First-principles data

Formula & Symmetry & System & Functional & Remark & Result & experiment \\
\hline
PaICl & C2/m & - & r²SCAN+rVV10 & - & layer electron affinity 4.10 eV; layer thickness between outermost nuclei 4.60 Å; layer spacing in the crystal 7.59 Å; shortest contact between layers 3.84 Å & - \\
Cu3Re2O10 & P-1 & - & r²SCAN+U+rVV10 & - & density 5.74 g/cm³; energy above competing phases 107 meV/atom & - \\
wurtzite GaN & - & arsenic–zinc defect pair (As$_{N}$–Zn$_{Ga}$) & HSE06 & As_N–Zn_Ga(+3) can rearrange into a lower defect; As_N–Zn_Ga can rearrange into a lower defect; shallow levels aren't counted & highest stable charge 3 e & - \\
Fr$_{5}$HF$_{4}$ & I4/m, no. 87 & - & r²SCAN+rVV10 & - & distance to the next valence band 2.65 eV & - \\
AlN (000$\bar{1}$)/MgAg interface & - & - & r²SCAN & - & interface energy 1.85 J/m² & - \\
K$_{2}$SeS$_{4}$ & P$\bar{1}$, no. 2 & - & HSE06+D3 & - & formation energy -0.70 eV/atom & - \\
Ag$_{2}$PO$_{3}$F & C2/c, no. 15 & holes & r²SCAN + SOC & The undoped crystal's own electrons and holes change the coefficient by 10 μV/K or more up to 10¹⁸ per cm³ at 900 K, and the second set's often at heavier doping and lower temperature too. Those values hang on the gap, and on giving electrons and holes the same relaxation time. r2SCAN usually makes a gap too narrow. HSE06 gives these bands a gap of 2.65 eV; The holes are so heavy that they may hop rather than move in bands, which the calculation assumes & Seebeck coefficient at 300 K (doping 1e+18 per cm³) 768 μV/K; Seebeck coefficient at 300 K (doping 1e+19 per cm³) 569 μV/K; Seebeck coefficient at 300 K (doping 1e+20 per cm³) 370 μV/K; Seebeck coefficient at 300 K (doping 1e+21 per cm³) 167 μV/K & - \\
Ca$_{5}$Al$_{2}$N$_{4}$ & Cmce, no. 64 & - & r²SCAN & - & electrons outside the atoms per formula unit 0.41 & - \\
Nb$_{3}$S$_{5}$ & P1, no. 1 & - & HSE06 + SOC & - & undoped conductivity over relaxation time (third, 300 K) 2.4 ×10¹⁸ per Ω m s; undoped conductivity over relaxation time (third, 600 K) 4.2 ×10¹⁸ per Ω m s; undoped conductivity over relaxation time (third, 900 K) 5.9 ×10¹⁸ per Ω m s & - \\
I4/mcm CuAl2(110) on P63/mmc Mg(0001) & - & - & r²SCAN+rVV10 & - & work of separation 1.64 J/m²; shortest distance across 2.66 Å; contact potential 0.525 eV & - \\
As$_{2}$Se$_{3}$ & R$\bar{3}$m, no. 166 & conduction electrons & r²SCAN + SOC & The undoped crystal's own electrons and holes change the coefficient by 10 μV/K or more up to 10¹⁸ per cm³ at 600 K and up to 10¹⁹ at 900 K, and the second set's often at heavier doping and lower temperature too. Those values hang on the gap, and on giving electrons and holes the same relaxation time. r2SCAN usually makes a gap too narrow. HSE06 gives these bands a gap of 0.74 eV & highest power factor over relaxation time (300 K) 15 ×10¹⁰ W/(m K² s); highest power factor over relaxation time (600 K) 52 ×10¹⁰ W/(m K² s); highest power factor over relaxation time (900 K) 95 ×10¹⁰ W/(m K² s) & - \\
La$_{7}$Mg & Fm$\bar{3}$m, no. 225 & - & r²SCAN & - & states at the Fermi level 1.00 per eV per atom & - \\
Ca$_{2}$CrVO$_{6}$ & P2$_{1}$/c, no. 14 & - & r²SCANh & - & theoretical band gap 1.62 eV & - \\
CaInPuCl$_{6}$ & P$\bar{3}$1c, no. 163 & - & r²SCAN+rVV10 & - & energy above hull 61 meV/atom; cohesive energy 4.05 eV/atom; density 3.57 g/cm³; formation energy with spin-orbit coupling -2.206 eV/atom & - \\
SiO$_{2}$ & R$\bar{3}$, no. 148 & conduction electrons & r²SCAN + SOC & - & highest power factor over relaxation time (300 K) 3.3 ×10¹⁰ W/(m K² s); highest power factor over relaxation time (600 K) 9.3 ×10¹⁰ W/(m K² s); highest power factor over relaxation time (900 K) 16 ×10¹⁰ W/(m K² s) & - \\
NbOBr$_{2}$ & P$\bar{1}$, no. 2 & two-dimensional (2D) nanosheet, 1 layer & r²SCAN+D3(BJ) & - & cleavage energy 0.24 J/m2 & - \\
Ag$_{6}$S$_{2}$Se & I4/mmm, no. 139 & - & PBEsol+U & - & volume 19.5 Å³/atom & - \\
RaAm(CO$_{3}$)$_{2}$F & R$\bar{3}$m, no. 166 & - & r²SCAN & - & sizes of spin moments (with spin-orbit coupling, Am) 5.27 μB; net spin moment (with spin-orbit coupling) 5.83 μB per formula unit & - \\
Ti3S & R-3c & - & PET-OMat-S (machine-learned potential) & - & volume 17.1 Å³/atom & - \\
Sr$_{2}$YAg$_{5}$S$_{6}$ & C2/m, no. 12 & neodymium-on-yttrium substitution, in the growth that favours it most & r²SCAN with HSE06 band edges & - & formation energy with Fermi level in mid gap -0.08 eV & - \\
crystalline Nb$_{3}$WC$_{4}$/ZrO$_{2}$ stack, with 4.5 O/nm² at the interface & - & - & r²SCAN with HSE06 band edges & a learned potential made the glass; doubtful & hole barrier 3.838 eV & - \\
C$_{24}$H$_{16}$Cl$_{4}$Hg$_{2}$N$_{6}$ & P$\bar{1}$, no. 2 & - & HSE06 & - & theoretical least direct gap 3.11 eV; theoretical band gap with spin-orbit coupling 3.11 eV; theoretical least direct gap with spin-orbit coupling 3.11 eV & - \\
BNO4 & Cc & - & HSE06 & - & theoretical band gap 3.70 eV & - \\
La$_{2}$Mg$_{4}$NiPd & Amm2, no. 38 & - & r²SCAN & - & states at the Fermi level per eV per atom of its element (La 5d) 1.04; states at the Fermi level per eV per atom of its element (La 4f) 0.10; states at the Fermi level per eV per atom of its element (Ni 3d) 0.39; states at the Fermi level per eV per atom of its element (Pd 4d) 0.10 & - \\
Ba2BiHfO6 & I4/m & - & r²SCAN & - & colour CIELAB (L*) 50; colour CIELAB (a*) -13; colour CIELAB (b*) 21; colour CIELAB (C*) 25 & - \\
RbY$_{2}$CuS$_{4}$ & Cmcm, no. 63 & - & r²SCAN & - & mean phonon frequency (Rb) 89 cm-1; mean phonon frequency (Y) 143 cm-1; mean phonon frequency (Cu) 119 cm-1; mean phonon frequency (S) 232 cm-1 & - \\
LaB$_{2}$O$_{4}$Cl & P$\bar{1}$, no. 2 & at 300 K & r²SCAN & - & frequency below which heat is carried (50%) 113 cm-1; frequency below which heat is carried (90%) 784 cm-1 & - \\
Cu$_{2}$CdSiTe$_{2}$S$_{2}$ & Fmm2, no. 42 & cadmium vacancy & DD-RSH-CAM & - & transition level above valence band (0/-1) 0.05 eV; transition level below conduction band (0/-1) 1.27 eV; transition level above valence band (-1/-2) 0.21 eV; transition level below conduction band (-1/-2) 1.11 eV & - \\
Pd$_{2}$PbBi(110) surface & Cm, no. 8 & outermost layer Pd, subsurface Bi & r²SCAN & - & work function 4.28 eV & - \\
CaYS$_{2}$(11$\bar{2}$0) surface & P6$_{3}$/mmc, no. 194 & 9.7 Å film & HSE06 & - & theoretical band gap 0.00 eV & - \\
HfZrGe$_{4}$ & Amm2, no. 38 & - & r²SCAN & - & volume 18.0 Å³/atom & - \\
theta-CuAl$_{2}$ & - & - & r²SCAN & - & theoretical band gap 0.00 eV & band gap = 0 eV (Al2Cu type, a metal, no gap) \\